Simulation summary

[rSCAN] AlGaO6Sc2 (R3): unit cell volume (hexagonal axes) = 305.9 Å³, number of formula units Z = 3, volume per atom = 10.20 Å³
[SevenNet-0+D3(BJ) (machine-learned potential)] As2S2Se (R3m): unit cell volume (hexagonal axes) = 317.3 Å³, number of formula units Z = 3, volume per atom = 21.15 Å³
[rVV10] GeTe (germanium(II) telluride) (R-3m): unit cell volume (hexagonal axes, Z = 6) = 360.5 Å³, volume per atom = 30.04 Å³
[GGA-PBEsol] ordered Cs0.5K0.5PbAs (P3m1): unit cell volume (6 atoms) = 208.2 Å³
[WC] Cu3Ni (R-3m): unit cell volume (hexagonal axes) = 131.9 Å³, number of atoms in the cell = 12
[PBE+D3(BJ)] simple cubic germanium (Pm-3m): unit cell volume = 19.15 Å³, number of atoms in the cell = 1
[r²SCAN] FeHgO3 (R-3c): unit cell volume (hexagonal axes) = 325.8 Å³, number of atoms in the cell = 30
[rVV10] Br4GaMoO (C2): unit cell volume (14 atoms) = 363.4 Å³, volume per atom = 25.95 Å³
[r²SCAN] AsCa2ClS2Zn2 (Imm2): unit cell volume (16 atoms) = 358.3 Å³, volume per atom = 22.40 Å³
[r²SCAN] In2Al5P5N2 (R3m): unit cell volume (hexagonal axes) = 787.5 Å³, number of atoms in the cell = 42
[r2SCAN+rVV10] BiBr4In (C2/c): unit cell volume (Z = 4) = 872.9 Å³
[PBEsol+D3(BJ)] β-gallium monoselenide: unit cell volume = 185.9 Å³, number of atoms in the cell = 8
[MACE-MPA-0 (machine-learned potential)] LaSi2 (lanthanum disilicide) (Fddd): unit cell volume (Z = 8) = 513.9 Å³
[SevenNet-l3i5+D3(BJ) (machine-learned potential)] Na2NiCrF7 (Imma): unit cell volume = 558.0 Å³, number of atoms in the cell = 44
[LDA] Fe3NiP (Pm-3m) (remark: doubtful): unit cell volume = 63.82 Å³, number of formula units Z = 1, volume per atom = 12.76 Å³
[PW91] GaP2Sc (R-3m): unit cell volume (hexagonal axes, 12 atoms) = 221.1 Å³
[GGA-PBE] rock-salt BaSe (Fm-3m): unit cell volume = 297.2 Å³, number of atoms in the cell = 8
[r2SCAN+D3(BJ)] 1T-palladium diselenide: unit cell volume = 59.16 Å³, number of atoms in the cell = 3
[r²SCAN] K2Si2H7 (R3): unit cell volume (hexagonal axes) = 1082 Å³, number of formula units Z = 6
[MACE-MPA-0 (machine-learned potential)] HfTiSi2 (P21/m): unit cell volume = 128.1 Å³, number of formula units Z = 2
[r2SCAN+rVV10] C4Nb4Ta (C2/m): unit cell volume (18 atoms) = 220.1 Å³, volume per atom = 12.23 Å³
[r2SCAN+D3(BJ)+SOC] La5SnZn2 (I4/mcm): unit cell volume = 960.7 Å³, number of formula units Z = 4
[MACE-MPA-0 (machine-learned potential)] Cu2S2Sc2SeTe (Cm): unit cell volume = 339.7 Å³, number of formula units Z = 2, volume per atom = 21.23 Å³
[SCAN] σ-Ta2Al (P42/mnm): unit cell volume = 498.6 Å³, number of formula units Z = 10, volume per atom = 16.62 Å³
[HSE06+D3] InSbSe3 (Pnma): unit cell volume (20 atoms) = 510.8 Å³
[r²SCAN] Ti2W5 (Fmmm): unit cell volume = 448.5 Å³, number of formula units Z = 4, volume per atom = 16.02 Å³
[LDA] AsHg2I2 (P-1): unit cell volume (Z = 2) = 278.8 Å³, volume per atom = 27.88 Å³
[GGA-PBE] Cs2S5Si3Sr8 (Fmm2): unit cell volume = 2404 Å³, number of formula units Z = 4, volume per atom = 33.39 Å³
[r²SCAN] Ga4Ge4La3 (P2/m): unit cell volume (11 atoms) = 258.3 Å³
[BLYP] ordered Mg0.25Hg0.5Zn0.25O (Pmmm): unit cell volume (8 atoms) = 107.2 Å³
[GGA-PBE] Sb2Sn3Te3 (P4/mmm): unit cell volume = 256.2 Å³, number of atoms in the cell = 8
[GGA-PBEsol] SeSn2Te (Pmc2_1): unit cell volume = 229.5 Å³, number of formula units Z = 2